First-principles data

crystal; symmetry; functional; remark; result
Ti2GeO3; Amm2; r²SCAN+U; -; cell volume (144 atoms) 1892 Å³
ZnBaAsF; P4/nmm, #129; SevenNet-l3i5 (machine-learned potential); -; cell volume V (8 atoms) 178.0 Å³
Ag3Cu3Sn2; R-3m; DFT-PBE; -; volume of the unit cell (hexagonal axes, 24 atoms) 412.7 Å³
WPdNi4; F-43m; DFT-HSE06; -; "volume of the unit cell (24 atoms) 280.5 Å³; volume per atom 11.69 Å³"
LiNaCO3; P-6, #174; DFT-r2SCAN; -; "cell volume 193.1 Å³; number of atoms in the cell 18"
zinc-blende SnGe; -; AM05; -; "unit cell volume 231.5 Å³; number of atoms in the cell 8; volume per atom 28.93 Å³"
Rb2Pb2Te3; Pnma; r²SCAN+rVV10; -; "unit-cell volume 1117 Å³; number of formula units Z 4; volume per atom 39.91 Å³"
InFeZnO4; Imma, #74; r²SCAN+U+rVV10; -; volume of the conventional unit cell (Z = 4) 325.9 Å³
CoAl2; Fddd; DFT-PBEsol; -; "cell volume 653.2 Å³; number of atoms in the cell 48"
TaCuZn2; P4mm; PET-OMat-S (machine-learned potential); -; conventional cell volume (4 atoms) 58.83 Å³
Sn2Au2InCu; R3m, #160; MACE-MPA-0 (machine-learned potential); -; "unit-cell volume (hexagonal axes) 417.6 Å³; number of formula units Z 3; volume per atom 23.20 Å³"
VZrSr2O6; P4/mmm, #123; PET-OMat-S (machine-learned potential); -; "conventional cell volume 133.5 Å³; number of atoms in the cell 10"
Ag4GaAl7; R3m; DFT-PBEsol; -; "unit cell volume (hexagonal axes, 36 atoms) 658.3 Å³; volume per atom 18.29 Å³"
K3Ce3MgS8; R-3m; r²SCAN+rVV10; -; unit-cell volume (hexagonal axes, Z = 3) 1241 Å³
AuCoFe2N; P4/mmm, #123; DFT-PBEsol; -; "unit cell volume 55.14 Å³; number of atoms in the cell 5; volume per atom 11.03 Å³"
MgReAs2; R3m; rev-vdW-DF2; -; "unit cell volume (hexagonal axes) 283.6 Å³; number of formula units Z 3"
ThGe2; Cmmm, #65; DFT-PBEsol; -; volume of the conventional unit cell (12 atoms) 272.5 Å³
FeTlB2O6; R-3, #148; DFT-r2SCAN; not the ground state; "cell volume V (hexagonal axes) 305.8 Å³; number of atoms in the cell 30"
FeCdO3; Pnma, #62; DFT-r2SCAN; -; "conventional cell volume 208.8 Å³; number of atoms in the cell 20"
TaRhBa2O6; Fm-3m, #225; DFT (LDA); -; "volume of the conventional unit cell 510.2 Å³; number of atoms in the cell 40"
MoCo2; Fd-3m; DFT (LDA); doubtful; volume of the conventional unit cell (Z = 8) 271.4 Å³
CeRb2Br6; P21/c, #14; r²SCAN+rVV10; -; "volume of the unit cell 641.2 Å³; number of atoms in the cell 18"
matlockite-type CaHBr; -; r²SCAN+rVV10; -; "cell volume V 115.9 Å³; number of formula units Z 2"
Al20V2Gd; Fd-3m, #227; DFT-r2SCAN; -; "cell volume V 2990 Å³; number of formula units Z 8; volume per atom 16.25 Å³"
AlCoSi; F-43m, #216; DFT-r2SCAN; -; cell volume (12 atoms) 162.2 Å³
Li2GeMoS6; R3, #146; DFT-PBEsol; -; unit cell volume (hexagonal axes, Z = 3) 561.1 Å³
Hf4CaSr3O12; Pm, #6; DFT-r2SCAN; -; "unit cell volume 268.6 Å³; number of atoms in the cell 20"
Ir3CoTa2; R-3m, #166; MS-PBEl; -; unit-cell volume (hexagonal axes, Z = 3) 265.7 Å³
AlVNb; Imma, #74; DFT-PBEsol; -; "volume of the unit cell 182.8 Å³; number of atoms in the cell 12; volume per atom 15.24 Å³"
ScBiS3; Pnma, #62; DFT-r2SCAN; -; volume of the conventional unit cell (Z = 4) 450.6 Å³
CoPt; Imm2; EAM (force field); -; "volume of the conventional unit cell 206.5 Å³; number of formula units Z 8; volume per atom 12.90 Å³"
Sn2Si4C3Ge3; Cm, #8; DFT-r2SCAN; -; "unit cell volume 410.4 Å³; number of formula units Z 2"